Calculated properties

We ran r2SCAN on Ba2Pt3 (Cmce) and found that its Ba 5d contribution to N(E_F) in states per eV per Ba atom is 0.21 and its Pt 5d contribution to N(E_F) in states per eV per Pt atom is 0.16. When hexagonal molybdenum disulfide (#186) is calculated with r2SCAN+rVV10, the min. optical phonon freq. at Γ (imag. as negative) is 35.90 cm⁻¹. We ran HSE06 on Ge at the Si position in melt-quenched amorphous Si–N–O (40 at.% Si, 40 at.% N and 20 at.% O) (remark: this method failed its lab check in oxides; a learned potential made the glass; the carrier often lies away from the defect) and found that its σ[ε(+1/0)] over sites, level referenced to the VBM is 0.31 eV. We ran r2SCAN+rVV10 and r2SCAN on cubic La₃Cu₃Bi₄ (#220) and found that its Fröhlich α (electrons) is 0.105, its binding energy of the electron polaron is 1.6 meV, its polaron-renormalized electron effective mass is 0.27 mₑ, its Fröhlich coupling constant α for holes is 0.172, its E_b (hole polaron) is 2.6 meV and its m_pol (holes) is 0.82 mₑ. We ran PBEsol+DMFT on tetragonal Ba₂CoPtN (#123) (P = 2 GPa) and found that its maximum long-time d-shell magnetic moment in the paramagnetic phase is 1.545 μ_B and its maximum equal-time d-shell moment is 1.920 μ_B. When monoclinic MnPaTiO₆ (#15) is calculated with r2SCAN+U, the average Bader volume of Mn is 9.2 Å^3, the average Bader volume of Pa is 15.7 Å^3, the average Bader volume of Ti is 7.0 Å^3 and the average Bader volume of O is 12.9 Å^3. We ran HSE06 + spin-orbit coupling on free holes in triclinic lithium tantalate (#2) and found that its max. power factor/τ (T = 300 K) is 23 ×10¹⁰ W/(m K² s), its max. power factor/τ (T = 600 K) is 39 ×10¹⁰ W/(m K² s) and its max. power factor/τ (T = 900 K) is 45 ×10¹⁰ W/(m K² s). We ran r2SCAN on orthorhombic RuIr₃Si₂ (#26) and found that its ruthenium electric field gradient (V_zz) is 2.62 ×10²¹ V/m², its absolute value of the nuclear quadrupole coupling constant of ruthenium is 29.2 MHz and its max. NQR freq. (Ru) is 8.47 MHz. When the (100) surface of tetragonal TiRh₂Al (#139) (8.2 Å slab) is calculated with LDA, the N(E) within ~0.2 eV of E_F is 0.722 states/eV per atom. When CaRu2Ga2B (P4/mmm) is calculated with r2SCAN, the reflectivity at 450 nm is 40 %, the reflectivity at 550 nm is 41 %, the reflectivity at 633 nm is 40 % and the reflectivity at 650 nm is 40 %. We ran r2SCAN on trigonal NiMnSe₂ (#164) and found that its ΔH_f is -0.63 eV/atom. When Ti2NbAlB8 (P6/mmm) is calculated with r2SCAN, the imaginary part of the interband dielectric function at 0.5 eV is 51, the imaginary part of the interband dielectric function at 0.75 eV is 44, the imaginary part of the interband dielectric function at 1 eV is 38, the imaginary part of the interband dielectric function at 1.25 eV is 31, the imaginary part of the interband dielectric function at 1.5 eV is 28 and the imaginary part of the interband dielectric function at 2 eV is 25. When orthorhombic Ga₄Se₃ (#58) is calculated with r2SCAN, the atomic volume is 23.4 Å³ per atom. When Ba3SrBi2S (Immm) is calculated with HSE06, the calculated minimum direct band gap is 1.06 eV, the bandgap calculated with spin–orbit coupling (SOC) is 0.54 eV and the calculated SOC-corrected minimum direct gap is 0.54 eV. When hexagonal La₁₀Si₈O₃ (#191) is calculated with r2SCAN (remark: metallic, and in good metals electrons carry most of the heat), the bulk-to-shear modulus ratio is 1.67, the P-wave velocity V_P is 5.18 km/s, the speed of sound (transverse waves) is 2.99 km/s, the average sound velocity is 3.32 km/s, the Debye temperature is 346 K and the minimum lattice contribution to the thermal conductivity is 0.76 W/m-K. When cubic MgRh₃B (#221) is calculated with r2SCAN, the second-order elastic constant C11 is 414 GPa, the second-order elastic constant C12 is 85.9 GPa and the second-order elastic constant C44 is 78.1 GPa. When amorphous Hf64Si22Zr14 oxide is calculated with r2SCAN+rVV10 (remark: a learned potential made the glass), the phonon heat capacity C_v(500 K) in the harmonic approximation is 0.394 J/g·K and the phonon heat capacity C_v(600 K) in the harmonic approximation is 0.409 J/g·K. When a neutral missing Se atom (site 2 of 2) in trigonal MgCd₅Se₂Te₄ (#156) (36-atom cell, chemical potentials of the pure elements) is calculated with PBEsol, the formation enthalpy is 2.77 eV. We ran r2SCAN+rVV10 with HSE06 band edges on a missing Ga atom in orthorhombic Bi₃GaS₆ (#36) (remark: further charges may be stable) and found that its charge-state transition level (3+/+) referenced to the VBM is 1.00 eV, its charge-state transition level (3+/+) under the CBM is 1.14 eV, its charge-state transition level (+/-) referenced to the VBM is 1.14 eV, its charge-state transition level (+/-) under the CBM is 1.00 eV, its charge-state transition level (-/3-) referenced to the VBM is 1.25 eV and its charge-state transition level (-/3-) under the CBM is 0.89 eV. We ran r2SCAN on triplite lithium copper fluorosulfate and found that its bulk-to-shear modulus ratio is 2.02, its P-wave velocity V_P is 5.43 km/s, its speed of sound (transverse waves) is 2.97 km/s, its average sound velocity is 3.31 km/s, its Debye temperature is 444 K and its minimum lattice contribution to the thermal conductivity is 1.3 W/m-K. We ran r2SCAN on cubic ordered Sn₀.₁₂₅Ge₀.₈₇₅ (#215) and found that its calculated density is 5.35 g cm⁻³, its energy above the lowest-energy combination of other phases is 35 meV atom⁻¹, its cohesive energy is 3.77 eV/atom and its electronic DOS g(E_F) is 0.01 per eV per atom. When rhombohedral Sb₂Se₂Te (#166) (P = 0.5 GPa) is calculated with optB88-vdW, the calculated E_g is 0.18 eV. When monoclinic RaS₂ (#15) (+1.6% biaxial strain parallel to (001), zero out-of-plane strain) is calculated with PBEsol, the min. optical phonon freq. at Γ (imag. as negative) is 49.60 cm⁻¹. When cubic CuGa₂ (#225) is calculated with r2SCAN, the reflectivity at 450 nm is 81 %, the reflectivity at 550 nm is 67 %, the reflectivity at 633 nm is 51 % and the reflectivity at 650 nm is 54 %.